Cs<sub>2</sub>Te<sub>3</sub> (Cmc2<sub>1</sub>), start: r²SCAN
functional: G₀W₀@r2SCAN
smallest direct quasiparticle gap from G0W0 on top of r2SCAN: 1.50 eV
G₀W₀/r²SCAN gap difference E<sub>g</sub>(direct) − E<sub>g</sub>(fundamental): 0.06 eV

Ra<sub>2</sub>LaNbO<sub>6</sub> (C2/m)
functional: G₀W₀@r2SCAN
smallest direct quasiparticle gap from G0W0 on top of r2SCAN: 4.81 eV
G₀W₀/r²SCAN gap difference E<sub>g</sub>(direct) − E<sub>g</sub>(fundamental): 0.06 eV

CsLu<sub>5</sub>Se<sub>8</sub> (C2/m), start: r²SCAN
functional: G₀W₀@r2SCAN
smallest direct quasiparticle gap from G0W0 on top of r2SCAN: 3.15 eV
G₀W₀/r²SCAN gap difference E<sub>g</sub>(direct) − E<sub>g</sub>(fundamental): 0.19 eV

K2PdS2 (Immm), start: r²SCAN
functional: G₀W₀@r2SCAN
smallest direct quasiparticle gap from G0W0 on top of r2SCAN: 3.04 eV
G₀W₀/r²SCAN gap difference E<sub>g</sub>(direct) − E<sub>g</sub>(fundamental): 0.52 eV

Sr<sub>2</sub>HfGeO<sub>6</sub> (C2/m), start: r²SCAN
functional: G₀W₀@r2SCAN
smallest direct quasiparticle gap from G0W0 on top of r2SCAN: 7.28 eV
G₀W₀/r²SCAN gap difference E<sub>g</sub>(direct) − E<sub>g</sub>(fundamental): 0.05 eV

NaCaSb (P6<sub>3</sub>/mmc)
functional: G₀W₀@r2SCAN
smallest direct quasiparticle gap from G0W0 on top of r2SCAN: 0.99 eV
G₀W₀/r²SCAN gap difference E<sub>g</sub>(direct) − E<sub>g</sub>(fundamental): 0.00 eV

brucite Mg(OH)<sub>2</sub> (P-3m1)
functional: G₀W₀@r2SCAN
smallest direct quasiparticle gap from G0W0 on top of r2SCAN: 8.40 eV
G₀W₀/r²SCAN gap difference E<sub>g</sub>(direct) − E<sub>g</sub>(fundamental): 0.00 eV

NaLi<sub>2</sub>TaO<sub>4</sub> (C2/m)
functional: G₀W₀@r2SCAN
smallest direct quasiparticle gap from G0W0 on top of r2SCAN: 6.03 eV
G₀W₀/r²SCAN gap difference E<sub>g</sub>(direct) − E<sub>g</sub>(fundamental): 0.18 eV

BeCO<sub>3</sub> (I-4), start: r²SCAN
functional: G₀W₀@r2SCAN
smallest direct quasiparticle gap from G0W0 on top of r2SCAN: 10.22 eV
G₀W₀/r²SCAN gap difference E<sub>g</sub>(direct) − E<sub>g</sub>(fundamental): 0.24 eV